Computed values

We ran DFT-HSE06 on W₄O₄(PO₄)₅ in Cc and found that its calculated least direct gap is 1.29 eV.
When free holes in Li₂SeO₄·H₂O in P2₁ is calculated with HSE06+SOC (remark: The holes are so heavy that they may hop rather than move in bands, which the calculation assumes), the Seebeck coefficient at 600 K (doping 1e+18 per cm³) is 866 μV/K, the Seebeck coefficient at 600 K (doping 1e+19 per cm³) is 668 μV/K, the Seebeck coefficient at 600 K (doping 1e+20 per cm³) is 470 μV/K and the Seebeck coefficient at 600 K (doping 1e+21 per cm³) is 271 μV/K.
When the (221) surface of Nd2Co2In in P4/mbm is calculated with DFT-r2SCAN, the surface energy is 1.09 J/m².
We ran r2SCAN+rVV10 with HSE06 band edges on In on Cd's site in MgCd3Te4 in P-43m (remark: further charges may be stable) and found that its unpaired electrons (charge +1) is 0.00 and its unpaired electrons (charge 0) is 1.
We ran DFT-HSE06 on Tl₂PbNb₂O₇ in C2/m and found that its calculated least direct gap is 3.42 eV, its calculated band gap with spin-orbit coupling is 2.48 eV and its calculated least direct gap with spin-orbit coupling is 3.40 eV.
When MgV₂O₂F₈ in C2/m is calculated with r2SCAN+rVV10, the bulk over shear modulus is 2.79, the longitudinal sound speed is 3.64 km/s, the transverse sound speed is 1.79 km/s, the mean sound speed is 2.01 km/s, the Debye temperature is 250 K and the minimum lattice thermal conductivity is 0.70 W/(m K).
When CaPt2Sn2 in P4/nmm is calculated with DFT-r2SCAN, the plasma frequency is 4.96 eV, the rms Fermi velocity is 7.23 ×10⁵ m/s, the resistivity times mean free path is 14.8 ×10⁻¹⁶ Ω m², the lowest plasma frequency is 3.10 eV, the highest plasma frequency is 5.66 eV and the resistivity times mean free path along best axis is 11.1 ×10⁻¹⁶ Ω m².
We ran DFT-r2SCAN on SrIn₃ in Cmcm and found that its width of hyperbolic range is 0.00 eV and its mean interband ε2 from 800 to 2500 nm is 42.
We ran DFT-r2SCAN on a RbGd₂CuS₄(1 3 0) slab in Cmcm (terminated by a half layer of Cu over Rb) and found that its tensile surface stress averaged over directions is 0.9 N/m.
We ran r2SCAN+rVV10 on TmMg (100) on hexagonal MoS₂ (0001) and found that its shortest distance across is 2.59 Å and its interface dipole is -1.70 eV.
We ran r2SCAN+U on BiCuNpO₆ in Cc and found that its field gradient Vzz (Bi) is 8.34 ×10²¹ V/m², its field gradient's asymmetry (Bi) is 0.64, its quadrupole coupling size (Bi) is 85.1 MHz, its highest NQR line (Bi) is 13.7 MHz, its field gradient Vzz (Cu) is -17.6 ×10²¹ V/m² and its field gradient's asymmetry (Cu) is 0.05.
We ran r2SCAN+rVV10 on Pnma K2SO4(010) on R3m GeTe(11-20) and found that its work of separation is 0.367 J/m², its shortest distance across is 2.22 Å and its interface dipole is -1.24 eV.